First-principles data

Compound & Space group & Method & C$_{44}$ [GPa] & C$_{55}$ [GPa] & C$_{66}$ [GPa] \\
\hline
MnInTiS$_3$ & Cmcm, #63 & DFT-r2SCAN & 22.8 & 36.4 & 22.9 \\